First-principles data

CuSe (space group C2/m) by optB88-vdW -> unit cell volume 150.1 Å³, number of formula units Z 4, volume per atom 18.77 Å³
LaYI3 (space group C2/m) by r2SCAN+rVV10 -> unit cell volume 781.0 Å³, number of atoms in the cell 20